Calculated properties

- PbZrO₃ (100) [Pbam] covered by ScNiSb (110) [F4̄3m], fit 2: r2SCAN+rVV10 separation work 0.811 J m⁻², smallest cross-interface atomic separation 2.01 Å, interface dipole Δ 0.309 eV
- CoGa₃ (001) [P4₂/mnm] covered by Rh (100) [Fm3̄m]: r2SCAN+rVV10 separation work 5.16 J m⁻², smallest cross-interface atomic separation 2.43 Å, CPD 1.00 eV
- C2/m As2Te3(001) on Pnnm CaBr2(100): r2SCAN+rVV10 separation work 0.14 J m⁻², smallest cross-interface atomic separation 3.50 Å, interface dipole Δ -0.32 eV
- CaSnO₃ (101̄4) [R3̄] covered by Ba₃SnO (100) [Pm3̄m]: r2SCAN+rVV10 (remark: this method failed a lab check: work of separation) separation work 1.71 J m⁻²
- Ia-3 AgSbF6(100) on P42/mnm SnO2(100): r2SCAN+rVV10 separation work 0.433 J m⁻², smallest cross-interface atomic separation 2.15 Å, interface dipole Δ 0.267 eV
- Sn (100)/Li₂O (111): r2SCAN+rVV10 (remark: this method failed a lab check: a work of adhesion's change between two substrates) ideal work of separation (W_sep) 0.41 J m⁻², Wad (capped at 2γ_metal) 0.41 J m⁻², equilibrium contact angle 108 deg
- Sn (100)/LaPO₄ (010): r2SCAN+rVV10 (remark: this method failed a lab check: a work of adhesion's change between two substrates) ideal work of separation (W_sep) 0.37 J m⁻², Wad (capped at 2γ_metal) 0.37 J m⁻², equilibrium contact angle 112 deg
- ThP (100) [Fm3̄m] covered by TiC (100) [Fm3̄m]: r2SCAN+rVV10 separation work 1.55 J m⁻², smallest cross-interface atomic separation 2.64 Å, CPD 1.73 eV
- NbC (100) [Fm3̄m] covered by Mg (101̄0) [P6₃/mmc]: r2SCAN+rVV10 separation work 1.65 J m⁻², smallest cross-interface atomic separation 2.18 Å, CPD -0.111 eV
- Fdd2 Sr3As4(010) on F-43m AlAs(110): r2SCAN+rVV10 separation work 0.956 J m⁻², smallest cross-interface atomic separation 2.50 Å, interface dipole Δ -1.24 eV
- Ag₂ZnSnS₄ (103) [I4̄2m] covered by Pd₇Se₄ (100) [P2₁2₁2]: r2SCAN+rVV10 (remark: this method failed a lab check: work of separation) separation work 1.50 J m⁻²
- TiRu (100) [Pm3̄m] covered by HfN (100) [Fm3̄m], fit 2: r2SCAN+rVV10 separation work 5.82 J m⁻², smallest cross-interface atomic separation 2.19 Å, CPD -1.66 eV
- P-3m1 Er2O2Se(01-11) on P42/mnm TiO2(100): r2SCAN+rVV10 separation work 0.724 J m⁻², smallest cross-interface atomic separation 1.83 Å, interface dipole Δ -0.368 eV
- Nb₄AlC₃ (0001) [P6₃/mmc] covered by AcH₂ (111) [Fm3̄m]: r2SCAN+rVV10 separation work 2.19 J m⁻², smallest cross-interface atomic separation 1.99 Å, CPD -2.25 eV
- Nb₂O₅ (001) [C2/c] covered by SrH₂ (001) [Pnma]: r2SCAN+rVV10 separation work 1.08 J m⁻², smallest cross-interface atomic separation 1.87 Å, interface dipole Δ -1.95 eV
- Mo₂N (100) [I4₁/amd] covered by Cs (111) [Im3̄m], fit 2: r2SCAN+rVV10 separation work 0.803 J m⁻², smallest cross-interface atomic separation 3.08 Å, CPD -2.03 eV